CuMnSbS4 (#74) by DFT-r2SCAN => energy of formation -0.5 eV per atom
AgBSe2 (#122) by DFT-r2SCAN (remark: signs depend on the cell's orientation) => ions' part of the Pockels coefficient (r41) -1.12 pm/V, ions' part of the Pockels coefficient (r63) -0.10 pm/V
Y2InS (#166) by DFT-HSE06 => lowest optical phonon at the zone centre (negative if imaginary) 98.76 cm⁻¹
calcium selenite (#14), (010) in-plane biaxial strain of +1.5% by DFT (LDA) => calculated band gap 4.2 eV
Ag2PbSeTe2 (#36) by DFT-PBEsol => lowest optical phonon at the zone centre (negative if imaginary) 16.77 cm⁻¹
TiNi–Si(110) interface by DFT-r2SCAN => interface energy -0.29 J/m²
nitrogen dioxide (#1), (110)-oriented surface by r²SCAN+rVV10 => surface energy 0.1 J/m²
CaSc3Zn4 (#123) by DFT-r2SCAN => states at the Fermi level per eV per atom of its element (Ca 3d) 0.52, states at the Fermi level per eV per atom of its element (Sc 3d) 1.06, states at the Fermi level per eV per atom of its element (Zn 3d) 0.014
NaLaPd2In4 (Amm2) by DFT-r2SCAN => unscreened plasma energy of free electrons 3.64 eV, least unscreened plasma energy over polarisations 3.44 eV, lowest plasmon 11.59 eV, plasmonic quality −ε1/ε2 at 633 nm 0.15, sunlight absorbed by an opaque piece 40 %, daylight through a 10 nm film 26 %
NbTe4 (P4/ncc), (100) surface, ending in 2 Te over Te by r²SCAN+rVV10 => tensile surface stress averaged over directions -0.1 N/m
ZnAl2TeSe3 (#1) by r²SCAN+rVV10 => elastic constant (C11) 65.9 GPa, elastic constant (C12) 32.1 GPa, elastic constant (C13) 35.3 GPa, elastic constant (C22) 63.8 GPa, elastic constant (C23) 34.9 GPa, elastic constant (C33) 67.3 GPa
MoGaO4 (#109) by PET-OMat-S (machine-learned potential) => bulk modulus 198 GPa